We ran DFT (r2SCAN) on Ra3PbO5 (P4/ncc) and found that its magnetic moment per formula unit is 0.00 μB.
When CoF2 (Pa-3) is calculated with r2SCAN+U, the magnetic moment per formula unit is 0.00 μB.
We ran hybrid DFT (HSE06) on Li2TiWO6 (R3) and found that its magnetic moment per formula unit is 0.00 μB.
We ran DFT (r2SCAN) on Ca1 Ge2 Tc2 (I4/mmm, no. 139) and found that its magnetic moment per formula unit is 0.00 μB.
When Ga1 Ge3 Ni12 (P4/mmm, no. 123) is calculated with DFT (r2SCAN), the magnetic moment per formula unit is 1.64 μB.
When L21 Fe2HfSi is calculated with DFT (r2SCAN), the magnetic moment per formula unit is 0.00 μB.
When Al5 Lu2 O12 Sc1 (I41/acd, no. 142) is calculated with DFT (r2SCAN), the magnetic moment per formula unit is 0.00 μB.
When Mg1 Sr2 Zn3 (P-6m2, no. 187) is calculated with DFT (r2SCAN), the magnetic moment per formula unit is 0.00 μB.
When RhCo3Ni2Ga6 (I4/mmm) is calculated with hybrid DFT (HSE06) (remark: another spin order may be lower), the magnetic moment per formula unit is 4.41 μB.
We ran WC on CaMnSO2 (P4/mmm) and found that its magnetic moment per formula unit is 0.00 μB.
When Pb4TiO10 (P-1) is calculated with DFT (r2SCAN), the magnetic moment per formula unit is 0.00 μB.
When Cu4 Hg1 Sc1 (F-43m, no. 216) is calculated with DFT (r2SCAN), the magnetic moment per formula unit is 0.00 μB.
We ran DFT (PBEsol) on Co1 Fe6 Pt1 (P4/mmm, no. 123) and found that its magnetic moment per formula unit is 18.08 μB.
We ran DFT (r2SCAN) on Li2 Pt1 Sn1 (F-43m, no. 216) and found that its magnetic moment per formula unit is 0.00 μB.
When B1 O1 (R-3m, no. 166) is calculated with r2SCAN+D4, the magnetic moment per formula unit is 0.00 μB.
When Sc1 Se1 Te1 (C2/m, no. 12) is calculated with DFT (r2SCAN), the magnetic moment per formula unit is 0.00 μB.
When Ga1 In1 O3 (P63/mmc, no. 194) is calculated with DFT (PBE), the magnetic moment per formula unit is 0.00 μB.
We ran DFT (r2SCAN) on TiSnO3 (I4/m) and found that its magnetic moment per formula unit is 0.00 μB.
We ran DFT (PBE) on B2 Fe6 Sn5 (Amm2, no. 38) and found that its magnetic moment per formula unit is 0.00 μB.
When Ni5Al6 (P-3m1) is calculated with DFT (r2SCAN), the magnetic moment per formula unit is 0.00 μB.
When alpha-Cs2MoO4 (Pnma) is calculated with r2SCAN+rVV10, the magnetic moment per formula unit is 0.00 μB.
We ran DFT (r2SCAN) on N1 Nb1 (P-62m, no. 189) and found that its magnetic moment per formula unit is 0.00 μB.
We ran DFT (PBE) on Ga1 P4 Ta4 Te4 (F-43m, no. 216) and found that its magnetic moment per formula unit is 0.00 μB.
We ran DFT (PBE) on Co2 Ga5 Mg1 (Pnnm, no. 58) and found that its magnetic moment per formula unit is 0.00 μB.
When Lu2ZrO5 (P-1) is calculated with DFT (r2SCAN), the magnetic moment per formula unit is 0.00 μB.
We ran DFT (LDA) on C2 Fe1 Mn7 (P4/mmm, no. 123) (remark: doubtful; another spin order may be lower) and found that its magnetic moment per formula unit is 1.66 μB.
When γ-LiFeO2 (I41/amd) is calculated with hybrid DFT (HSE06), the magnetic moment per formula unit is 0.00 μB.
We ran r2SCAN+rVV10 on Al1 Ba1 F1 Si1 (P3m1, no. 156) and found that its magnetic moment per formula unit is 0.00 μB.
We ran DFT (r2SCAN) on S1 Sc4 Se5 (C2/m, no. 12) and found that its magnetic moment per formula unit is 0.00 μB.
When Ti2V3Fe (R-3m) is calculated with DFT (r2SCAN), the magnetic moment per formula unit is 0.00 μB.
When tetragonal Sr3Ru2O7 is calculated with TPSS, the magnetic moment per formula unit is 4.06 μB.
When Fe5Sn (P4/mmm) is calculated with r2SCAN+SOC (remark: another spin order may be lower), the magnetic moment per formula unit is 13.34 μB.